Computed values

With r2SCAN with HSE06 band edges, we obtain for substitutional Tm on the Mg site (TmMg) in olivine-type Mg₂SnS₄ (4c position, (x, y, z) = (0.23, 0.25, 0.5), growth chemical potentials minimizing the defect's E_form) (remark: further charges may be stable) a defect formation energy with E_F halfway between the VBM and CBM of 0.14 eV.
With r2SCAN with HSE06 band edges, we obtain for substitutional Zr on the Lu site (ZrLu) in Lu₂WO₆ (space group P2₁2₁2₁, no. 19) (at (0.01, 0.1, 0.47) on Wyckoff site 4a, growth optimized to form this defect) (remark: further charges may be stable) a defect formation energy with E_F halfway between the VBM and CBM of -0.88 eV.
With r2SCAN with HSE06 band edges, we obtain for substitutional Zr on the Bi site (ZrBi) in BiSnSbO₆ (space group P312, no. 149) (in the growth regime where the defect forms most readily) a defect formation energy with E_F halfway between the VBM and CBM of 1.05 eV.
With r2SCAN with HSE06 band edges, we obtain for substitutional Zr on the La site (ZrLa) in Ca₄LaO(BO₃)₃ (space group Cm, no. 8) (in the growth regime where the defect forms most readily) (remark: further charges may be stable) a defect formation energy with E_F halfway between the VBM and CBM of 0.05 eV.
With r2SCAN+rVV10 with HSE06 band edges, we obtain for antisite In on the Y sublattice (InY) in YSc₂In₃Se₆ (space group C2/m, no. 12) (in the growth regime where the defect forms most readily) (remark: further charges may be stable) a defect formation energy with E_F halfway between the VBM and CBM of 0.02 eV.
Calculations on the Sc vacancy (VSc) in Sc₄C₃ (space group I-43d, no. 220) (in the growth regime where the defect forms most readily) with r2SCAN with HSE06 band edges yield a defect formation energy with E_F halfway between the VBM and CBM of 2.63 eV.
With r2SCAN with HSE06 band edges, we obtain for the Sr vacancy (VSr) in SrGa₂Ge₂O₈ (space group P2₁/c, no. 14) (in the growth regime where the defect forms most readily) (remark: further charges may be stable) a defect formation energy with E_F halfway between the VBM and CBM of 3.93 eV.
Calculations on Al on Mg's site in Mg2SiSe4 (space group Pnma) (site 4a at 0 0 0, in the growth that favours it most) with r2SCAN with HSE06 band edges (remark: further charges may be stable) yield a defect formation energy with E_F halfway between the VBM and CBM of 0.57 eV.
Calculations on the F vacancy (VF) in SrMgSbF (space group P4/nmm, no. 129) (in the growth regime where the defect forms most readily) with r2SCAN with HSE06 band edges yield a defect formation energy with E_F halfway between the VBM and CBM of 0.24 eV.
With r2SCAN with HSE06 band edges, we obtain for O vacancy in Ca2Ge3O8 (space group C2/m) (site 8j at 0.1 0.22 0.89, in the growth that favours it most) (remark: further charges may be stable) a defect formation energy with E_F halfway between the VBM and CBM of 1.25 eV.
With r2SCAN with HSE06 band edges, we obtain for Ca on Bi's site in CaBi2O4 (space group C2/m) (in the growth that favours it most) a defect formation energy with E_F halfway between the VBM and CBM of 0.84 eV.
Calculations on substitutional F on the O site (FO) in ZnO₂ (space group Pa-3, no. 205) (assuming phase equilibrium with the bulk decomposition products) with r2SCAN with HSE06 band edges (remark: further charges may be stable) yield a defect formation energy with E_F halfway between the VBM and CBM of -0.36 eV.
Calculations on the Cl vacancy (VCl) in AlICl₆ (space group P2₁, no. 4) (2a site at x = 0.2, y = 0.04, z = 0.32, in equilibrium with the competing phases the host would decompose into) with r2SCAN+rVV10 with HSE06 band edges yield a defect formation energy with E_F halfway between the VBM and CBM of 0.88 eV.
Calculations on a H interstitial (Hᵢ) in In₆MoO₁₂ (space group R-3, no. 148) (in the growth regime where the defect forms most readily) with r2SCAN with HSE06 band edges (remark: further charges may be stable) yield a defect formation energy with E_F halfway between the VBM and CBM of -0.62 eV.
Calculations on substitutional N on the O site (NO) in Ca₆HfO₈ (space group Fm-3m, no. 225) (Wyckoff position 24e (0.22, 0, 0), at the chemical potential limit most favorable to the defect) with r2SCAN with HSE06 band edges yield a defect formation energy with E_F halfway between the VBM and CBM of 1.83 eV.
Calculations on antisite Zn on the Sr sublattice (ZnSr) in SrZn₂Sb₂ (space group P-3m1, no. 164) (in the growth regime where the defect forms most readily) with r2SCAN+rVV10 with HSE06 band edges yield a defect formation energy with E_F halfway between the VBM and CBM of 0.72 eV.
With r2SCAN+rVV10 with HSE06 band edges, we obtain for substitutional Cl on the S site (ClS) in Tl₄SiS₄ (space group Cc, no. 9) (at (0.35, 0.35, 0.63) on Wyckoff site 4a, growth optimized to form this defect) (remark: further charges may be stable) a defect formation energy with E_F halfway between the VBM and CBM of 0.42 eV.
With r2SCAN with HSE06 band edges, we obtain for substitutional N on the S site (NS) in AgCu₂PS₄ (space group I-42m, no. 121) (in the growth regime where the defect forms most readily) (remark: further charges may be stable) a defect formation energy with E_F halfway between the VBM and CBM of 1.59 eV.
With r2SCAN+rVV10 with HSE06 band edges, we obtain for F on Se's site in Cd4Te3Se (space group P-43m) (in the growth that favours it most) a defect formation energy with E_F halfway between the VBM and CBM of 1.12 eV.
Calculations on Hg vacancy in HgCdTe2 (space group P-4m2) (in the growth that favours it most) with r2SCAN+rVV10 with HSE06 band edges yield a defect formation energy with E_F halfway between the VBM and CBM of 1.13 eV.
With r2SCAN+rVV10 with HSE06 band edges, we obtain for substitutional I on the Te site (ITe) in Ga₂Te₅ (space group I4/m, no. 87) (Wyckoff site 8h, x = 0.19, y = 0.33, z = 0, growth conditions giving the lowest defect formation energy) (remark: further charges may be stable) a defect formation energy with E_F halfway between the VBM and CBM of 1.25 eV.
With r2SCAN with HSE06 band edges, we obtain for Be on B's site in BaGa(BO3)F2 (space group P63/m) (in the growth that favours it most) a defect formation energy with E_F halfway between the VBM and CBM of 1.04 eV.